crystal  symmetry  functional  result
TiVO4 (titanium vanadium oxide)  I4_1md, #109  DFT-PBEsol  cell volume V (24 atoms) 240.9 Å³
AuSb2  Pa-3  DFT-r2SCAN  cell volume V 305.1 Å³; number of atoms in the cell 12; volume per atom 25.43 Å³
Mg2SSe  P3m1  SevenNet-0 (machine-learned potential)  cell volume V 300.1 Å³; number of formula units Z 3
SnMg2GeO6  R3, #146  rigid-ion Morse (force field)  cell volume V (hexagonal axes, 30 atoms) 319.8 Å³
intermetallic NbRu2  Fd-3m, #227  DFT-HSE06  cell volume V (24 atoms) 362.7 Å³; volume per atom 15.11 Å³
BaV8O21 (barium vanadium oxide)  P-1, #2  r2SCAN+U  cell volume V (60 atoms) 797.4 Å³
Ca2N  R-3m  PBE+D3(BJ)  cell volume V (hexagonal axes, Z = 3) 206.9 Å³
intermetallic Mg8In  I4/mmm, #139  PET-OMat-S (machine-learned potential)  cell volume V (18 atoms) 409.8 Å³
Pd  Cmcm, #63  DFT-PBEsol  cell volume V 61.04 Å³; number of atoms in the cell 4
Hf3ZrSe8 (hafnium zirconium selenide)  P2/m, #10  PET-OMat-S (machine-learned potential)  cell volume V (12 atoms) 305.1 Å³
Ga2NP  P-6m2, #187  PBE+D3(BJ)  cell volume V 77.72 Å³; number of atoms in the cell 4
Hf8C4N3  C2/m, #12  DFT-r2SCAN  cell volume V (Z = 2) 386.1 Å³
MoBaOF4  Pbcm, #57  r2SCAN+U  cell volume V 417.8 Å³; number of formula units Z 4; volume per atom 14.92 Å³
LaLiSiO4  I-4, #82  DFT-HSE06  cell volume V 172.5 Å³; number of formula units Z 2; volume per atom 12.32 Å³
NaSnTe2 (sodium tin telluride)  R-3m, #166  DFT-PBE  cell volume V (hexagonal axes, Z = 3) 380.5 Å³
TaNbS2  P-31m  DFT-PBEsol  cell volume V 180.3 Å³; number of formula units Z 3
Hf2ZrTiO8  P2  MACE-MPA-0 (machine-learned potential)  cell volume V 165.8 Å³; number of formula units Z 1
GaTi4Hf2CsSi9Te2  P-4m2, #115  r2SCAN+rVV10  cell volume V (19 atoms) 339.7 Å³; volume per atom 17.88 Å³
ScInTe3 (scandium indium telluride)  Cmc2_1, #36  rev-vdW-DF2  cell volume V 655.8 Å³; number of formula units Z 4
YScAlN3 (yttrium scandium aluminum nitride)  P3m1, #156  PET-OMAD-S (machine-learned potential)  cell volume V (Z = 1) 67.25 Å³
Rb2Cr2TiSe6 (rubidium chromium titanium selenide)  C2/m, #12  r2SCAN+rVV10  cell volume V 568.5 Å³; number of formula units Z 2
intermetallic Fe2Co7Pt3  Cm, #8  SevenNet-0 (machine-learned potential)  cell volume V (Z = 2) 294.5 Å³; volume per atom 12.27 Å³
ScIn2GaN4 (scandium indium gallium nitride)  R-3m, #166  SevenNet-l3i5+D3(BJ) (machine-learned potential)  cell volume V (hexagonal axes) 279.3 Å³; number of formula units Z 3
A-type La2O3  -  DFT (LDA)  cell volume V 77.76 Å³; number of formula units Z 1; volume per atom 15.55 Å³
SnCdSeTe  P63mc  r2SCAN+rVV10  cell volume V (8 atoms) 264.0 Å³
LiMg2In  Fm-3m  DFT-r2SCAN  cell volume V (16 atoms) 329.8 Å³
RbCo5S8 (rubidium cobalt sulfide)  C2/m, #12  DFT-r2SCAN  cell volume V 457.5 Å³; number of atoms in the cell 28
CuMnCl6  C2/m  r2SCAN+U+rVV10  cell volume V (16 atoms) 370.1 Å³
MgNi2Si2  I4/mmm  DFT (LDA)  cell volume V 134.3 Å³; number of atoms in the cell 10
BaSiF6  R-3m, #166  r2SCAN0  cell volume V (hexagonal axes) 309.1 Å³; number of atoms in the cell 24
intermetallic HfZrCu2  P4mm, #99  rev-vdW-DF2  cell volume V (4 atoms) 68.70 Å³; volume per atom 17.17 Å³
Ba10SbP7  C2, #5  DFT-r2SCAN  cell volume V 1226 Å³; number of formula units Z 2